{"formula": "Zn₃Fe₂Ce", "sg": "P6/mmm, no. 191", "xc": "r²SCAN", "remark": "doubtful", "total magnetic moment [μB per formula unit]": 0.00}
{"formula": "ZrCuSiAs-type ZnLaAsO", "xc": "r²SCAN", "total magnetic moment [μB per formula unit]": 0.00}
{"formula": "PdTiCl6", "sg": "C2", "xc": "r²SCAN", "total magnetic moment [μB per formula unit]": 0.00}
{"formula": "TaLuCN", "sg": "P4/nmm, no. 129", "xc": "LDA", "total magnetic moment [μB per formula unit]": 0.00}
{"formula": "CrTi₃CN₃", "sg": "Cm, no. 8", "xc": "r²SCAN", "remark": "another spin order may be lower", "total magnetic moment [μB per formula unit]": 1.64}
{"formula": "SnMg₇Ag₁₆O₃₂", "sg": "I4̄, no. 82", "xc": "r²SCAN", "total magnetic moment [μB per formula unit]": 0.00}
{"formula": "SnCu₂Sb₂", "sg": "P6₃/mmc, no. 194", "xc": "r²SCAN", "total magnetic moment [μB per formula unit]": 0.00}
{"formula": "AuSrGe₃", "sg": "I4mm, no. 107", "xc": "r²SCAN", "total magnetic moment [μB per formula unit]": 0.00}
{"formula": "BeBaSi₂Te₆", "sg": "P1, no. 1", "xc": "r²SCAN", "total magnetic moment [μB per formula unit]": 0.00}
{"formula": "Li₂₅Na₈F₃₃", "sg": "I4/mmm, no. 139", "xc": "r2SCAN+rVV10", "total magnetic moment [μB per formula unit]": 0.00}
{"formula": "Pa₃Rb₂CsS₈", "sg": "Cm, no. 8", "xc": "r2SCAN+rVV10", "total magnetic moment [μB per formula unit]": 0.22}
{"formula": "SnSc₂HgS₆", "sg": "I4₁/amd, no. 141", "xc": "r2SCAN+rVV10", "total magnetic moment [μB per formula unit]": 0.00}
{"formula": "Pr2Cd6O8(O2)", "sg": "C2/m", "xc": "r²SCAN", "remark": "4f moments left out", "total magnetic moment [μB per formula unit]": 0.00}
{"formula": "GaAl₂Ni₃Fe₃Ta₃", "sg": "Imm2, no. 44", "xc": "PBEsol", "remark": "another spin order may be lower", "total magnetic moment [μB per formula unit]": 3.50}
{"formula": "spinel ZnFe2O4", "sg": "Fd-3m", "xc": "r2SCAN+U", "total magnetic moment [μB per formula unit]": 0.00}
{"formula": "Sc₂Co₂Se₅", "sg": "R3̄m, no. 166", "xc": "r2SCAN+rVV10", "total magnetic moment [μB per formula unit]": 0.00}